Q: What does r2SCAN give for PdAg₂Bi (F-43m)?
A: The interband ε2 (0.5 eV) is 7.9, the interband ε2 (0.75 eV) is 23, the interband ε2 (1 eV) is 56, the interband ε2 (1.25 eV) is 21, the interband ε2 (1.5 eV) is 28 and the interband ε2 (2 eV) is 21.

Q: What does r2SCAN and r2SCAN+rVV10 give for BaAg₂SiTe₂Se₂ (C2)?
A: The static dielectric constant is 17.1.